r2SCAN+rVV10 run on calcium cyanamide (CaCN₂) (R-3m, #166) finished: unit-cell volume (hexagonal axes, Z = 3) = 171.7 Å³, volume per atom = 14.31 Å³
r2SCAN run on Pb₆SeS₂Te₃ (P31m, #157) finished: unit cell volume (Z = 1) = 470.5 Å³
optB88-vdW run on TiCoCl₆ (R3, #146) finished: unit cell volume (hexagonal axes) = 513.2 Å³, number of atoms in the cell = 24
r2SCAN run on Fr₃HF₂ (P-3m1, #164) finished: volume of the unit cell (Z = 1) = 184.3 Å³
PBEsol run on La₄Sc (I4/mmm, #139) finished: conventional cell volume = 316.8 Å³, number of formula units Z = 2, volume per atom = 31.68 Å³
SevenNet-l3i5 (machine-learned potential) run on tantalum pentoxide (Ta₂O₅) (Cmmm, #65) finished: cell volume = 198.1 Å³, number of atoms in the cell = 14, volume per atom = 14.15 Å³
WC run on CaSe (P63/mmc) finished: unit cell volume = 102.7 Å³, number of atoms in the cell = 4, volume per atom = 25.68 Å³
HSE06 run on SnGe3B12 (Ima2) finished: unit cell volume (64 atoms) = 703.4 Å³
r2SCAN run on CaBiZnVO₆ (Ama2, #40) finished: cell volume V = 586.8 Å³, number of atoms in the cell = 40
HSE06 run on Cd₂HgZn₃Te₆ (P31m, #157) finished: unit cell volume (Z = 1) = 385.3 Å³, volume per atom = 32.10 Å³
rev-vdW-DF2 run on Mo4STe7 (P3m1) finished: volume of the unit cell (12 atoms) = 291.5 Å³, volume per atom = 24.29 Å³
r2SCAN run on Pd₆Pt₁₉Cu₇ (R32, #155) finished: unit-cell volume (hexagonal axes) = 1391 Å³, number of atoms in the cell = 96
r2SCAN run on KNa₄Ag₃F₁₂ (Im-3, #204) finished: cell volume V = 558.4 Å³, number of atoms in the cell = 40
r2SCAN run on rock-salt titanium carbide (Fm-3m, #225) finished: conventional cell volume = 81.29 Å³, number of formula units Z = 4, volume per atom = 10.16 Å³
r2SCAN+U run on Li₂Mn(O₂)(PO₄) (P4₂/m, #84) finished: unit-cell volume (20 atoms) = 208.2 Å³, volume per atom = 10.41 Å³
PET-MAD-S 1.6 (machine-learned potential) run on Rh₄InAl₃ (P4/mmm, #123) finished: unit cell volume = 112.9 Å³, number of formula units Z = 1
r2SCAN run on LiBeP (F-43m) finished: unit cell volume = 154.3 Å³, number of atoms in the cell = 12
HSE06 run on Ta₃W₆Mo₂ (C2/m, #12) finished: volume of the conventional unit cell (22 atoms) = 356.7 Å³, volume per atom = 16.22 Å³
HSE06 run on Au15AgSn4 (P4/mmm) finished: unit-cell volume (20 atoms) = 374.1 Å³
SevenNet-0+D3(BJ) (machine-learned potential) run on CdInAsTe (R3m, #160) finished: cell volume V (hexagonal axes, 12 atoms) = 377.4 Å³
MACE-MPA-0 (machine-learned potential) run on Ca₂PdCuAl₄ (Amm2, #38) finished: cell volume (Z = 2) = 310.8 Å³
GFN1-xTB (tight binding) run on GaIn₂BN₄ (Cm, #8) finished: conventional cell volume (16 atoms) = 209.3 Å³, volume per atom = 13.08 Å³
PBEsol run on HfZrSi₂O₈ (C222, #21) finished: cell volume = 273.0 Å³, number of atoms in the cell = 24, volume per atom = 11.38 Å³
r2SCAN+rVV10 run on Pb₂SBr₂ (P-3m1, #164) finished: cell volume (5 atoms) = 156.5 Å³